Calculated properties

When TiNbAl4 (space group Amm2) is calculated with PW91, the conventional cell volume is 197.8 Å³ and the number of formula units Z is 2.
We ran GGA-PBEsol on Cs3TlF4 (space group R3m) and found that its conventional cell volume (hexagonal axes, Z = 3) is 617.3 Å³.
We ran LDA on InAl5P4As2 (space group P3m1) and found that its conventional cell volume is 258.5 Å³, its number of formula units Z is 1 and its volume per atom is 21.54 Å³.
When CsKHgGeTe₄ (space group C2/c) is calculated with r²SCAN+rVV10, the conventional cell volume is 2479 Å³, the number of formula units Z is 8 and the volume per atom is 38.73 Å³.
When ordered K₀.₅Rb₀.₅LiTe (space group P4mm) is calculated with r²SCAN, the conventional cell volume (6 atoms) is 188.6 Å³.
When Li2AuBi (space group Fm-3m) is calculated with LDA, the conventional cell volume (16 atoms) is 269.8 Å³ and the volume per atom is 16.86 Å³.
When Cd3ZnS2Se2 (space group Pm) is calculated with SevenNet-0 (machine-learned potential), the conventional cell volume is 211.3 Å³ and the number of formula units Z is 1.
When MgSiS₃ (space group R-3) is calculated with MACE-MPA-0 (machine-learned potential), the conventional cell volume (hexagonal axes) is 539.7 Å³ and the number of formula units Z is 6.